Computed values

[GGA-PBEsol] gold: mass density = 19.24 g/cm³, mean distance to the closest neighbouring atom = 2.886 angstrom, unit-cell edge length a = 4.082 angstrom, average Au-site bond length (12 nearest neighbors) = 2.886 angstrom [measured: density = 19.3 g/cm³ (pure), a = 4.07 Å (cubic)]
[rev-vdW-DF2] ZrSiPo (P4/nmm): mass density = 7.61 g/cm³, energy relative to competing phases = 0 meV/atom, DOS at EF = 0.28 per eV per atom
[r2SCAN meta-GGA] TaAgS2 (P63/mmc): mass density = 7.75 g/cm³, energy relative to competing phases = 18 meV/atom, cohesive energy (E_coh) = 5.08 eV per atom, DOS at EF = 0.14 per eV per atom
[r2SCAN+D4] PtYAs (P63/mmc): mass density = 9.94 g/cm³, energy relative to competing phases = -26 meV/atom, DOS at EF = 0.23 per eV per atom
[GGA-PBE] BaNi2S2 (I4/mmm): mass density = 5.85 g/cm³, energy relative to competing phases = 149 meV/atom, cohesive energy (E_coh) = 4.39 eV per atom, DOS at EF = 1.03 per eV per atom
[r2SCAN+D4] titanium(IV) oxysulfate (Cmc21): mass density = 2.83 g/cm³, energy relative to competing phases = -51 meV/atom [measured: TiO(SO4) (orthorhombic, Pmn21): density = 2.96 g/cm³]
[r2SCAN meta-GGA] TaCo3Ir (Cmmm): mass density = 14.38 g/cm³, cohesive energy (E_coh) = 6.06 eV per atom, DOS at EF = 0.57 per eV per atom
[GGA-PBE] VNbK2F6 (Fm-3m): mass density = 3.55 g/cm³, energy relative to competing phases = 301 meV/atom, cohesive energy (E_coh) = 4.54 eV per atom
[r2SCAN meta-GGA] BaRuSn4 (I4/mcm): mass density = 6.89 g/cm³, energy relative to competing phases = 101 meV/atom, cohesive energy (E_coh) = 3.89 eV per atom, DOS at EF = 0.23 per eV per atom
[r2SCAN meta-GGA] LiBeN (P21/c): mass density = 2.10 g/cm³, energy relative to competing phases = 46 meV/atom, cohesive energy (E_coh) = 4.34 eV per atom
[r2SCAN meta-GGA] AlMgLiH6 (P42nm): mass density = 1.34 g/cm³, energy relative to competing phases = 9 meV/atom, cohesive energy (E_coh) = 2.56 eV per atom
[r2SCAN+rVV10] Al4Cu2Te7 (C2): mass density = 5.01 g/cm³, energy relative to competing phases = -3 meV/atom, cohesive energy (E_coh) = 3.59 eV per atom
[r2SCAN+rVV10] CsK2Ag3Bi2 (R-3m): mass density = 6.03 g/cm³, cohesive energy (E_coh) = 2.49 eV per atom
[r2SCAN meta-GGA] NiCa5Sr3 (P3m1): mass density = 2.24 g/cm³, cohesive energy (E_coh) = 2.27 eV per atom, DOS at EF = 0.88 per eV per atom
[r2SCAN meta-GGA] WNb2 (Cmme): mass density = 11.90 g/cm³, energy relative to competing phases = 21 meV/atom, cohesive energy (E_coh) = 6.96 eV per atom, DOS at EF = 0.97 per eV per atom
[GGA-PBE] CsB2F7 (P-421m): mass density = 2.62 g/cm³, energy relative to competing phases = 4 meV/atom, cohesive energy (E_coh) = 5.08 eV per atom
[GGA-PBEsol] AlZr3C2 MAX phase: mass density = 5.75 g/cm³, DOS at EF = 0.29 per eV per atom [measured: density = 5.77 g/cm³ (theoretical density from lattice parameters)]
[r2SCAN meta-GGA] LiCa (Pm-3m): mass density = 1.21 g/cm³, energy relative to competing phases = 20 meV/atom, cohesive energy (E_coh) = 1.83 eV per atom, DOS at EF = 0.82 per eV per atom
[r2SCAN+rVV10] CsRbO (R-3m): mass density = 4.47 g/cm³, energy relative to competing phases = 16 meV/atom, cohesive energy (E_coh) = 2.62 eV per atom
[r2SCAN meta-GGA] Co2FeWH (P4/mmm): mass density = 12.55 g/cm³, cohesive energy (E_coh) = 4.69 eV per atom, DOS at EF = 0.285 per eV per atom
[r2SCAN+U] Cr2PbO4 (Fd-3m): mass density = 7.06 g/cm³, energy relative to competing phases = 114 meV/atom
[GGA-PBEsol] Zn4SeTe3 (P-4m2): mass density = 5.665 g/cm³, mean distance to the closest neighbouring atom = 2.568 angstrom, unit-cell edge length a = 4.226 angstrom, lattice parameter c = 11.87 angstrom, average Zn-site bond length (4 nearest neighbors) = 2.583 angstrom
[r2SCAN+rVV10] Zn2NO3Cl3 (C2): mass density = 2.89 g/cm³, cohesive energy (E_coh) = 3.30 eV per atom
[r2SCAN meta-GGA] C15 LuRh2 (Fd-3m): mass density = 12.41 g/cm³, energy relative to competing phases = -55 meV/atom, cohesive energy (E_coh) = 5.86 eV per atom, DOS at EF = 0.51 per eV per atom
[r2SCAN meta-GGA] Be3Ti (R-3m): mass density = 3.04 g/cm³, energy relative to competing phases = -2 meV/atom, cohesive energy (E_coh) = 4.26 eV per atom, DOS at EF = 0.32 per eV per atom [measured: density = 3.008 g/cm³ (X-ray density)]
[r2SCAN meta-GGA] RbMnBrCl3 (R3): mass density = 3.02 g/cm³, energy relative to competing phases = 39 meV/atom, cohesive energy (E_coh) = 3.12 eV per atom
[r2SCAN+rVV10] NbO2I (P4mm): mass density = 4.76 g/cm³, energy relative to competing phases = 223 meV/atom, cohesive energy (E_coh) = 5.49 eV per atom
[GGA-PBE] NiIr3Ge2Si2 (Fmm2): mass density = 12.32 g/cm³, mean distance to the closest neighbouring atom = 2.492 angstrom, unit-cell edge length a = 5.928 angstrom, b lattice parameter = 7.377 angstrom, lattice parameter c = 10.31 angstrom, mean Ni–neighbor distance (10 nearest neighbors) = 2.701 angstrom
[GGA-PBE] V2FeB6 (P6/mmm), no spin: mass density = 5.40 g/cm³, cohesive energy (E_coh) = 6.44 eV per atom, DOS at EF = 0.39 per eV per atom
[r2SCAN+rVV10] ZrTiN2Cl2 (P21/m): mass density = 3.61 g/cm³, energy relative to competing phases = 50 meV/atom, cohesive energy (E_coh) = 5.84 eV per atom
[r2SCAN meta-GGA] Mg17Ba2 (R-3m): mass density = 2.26 g/cm³, energy relative to competing phases = -7 meV/atom, cohesive energy (E_coh) = 1.81 eV per atom, DOS at EF = 0.51 per eV per atom
[r2SCAN+rVV10] TaLaSrO5 (C2/m): mass density = 7.50 g/cm³, cohesive energy (E_coh) = 7.10 eV per atom